{"compound": "Sr3In2Ga4", "space_group": "C2/m, No. 12", "method": "DFT (r2SCAN)", "conventional cell volume [Å³]": 505.4, "number of formula units Z": 2}
{"compound": "ZnBa2CuO4", "space_group": "P4/mmm, No. 123", "method": "MACE-MPA-0 (machine-learned potential)", "conventional cell volume (Z = 1) [Å³]": 144.7}
{"compound": "Zr2Zn3Ga", "space_group": "Fmmm, No. 69", "method": "DFT (r2SCAN)", "conventional cell volume (Z = 8) [Å³]": 819.5}
{"compound": "BaSr2Ti3O9", "space_group": "P4/mmm, No. 123", "method": "DFT-PBEsol", "conventional cell volume [Å³]": 180.9, "number of formula units Z": 1}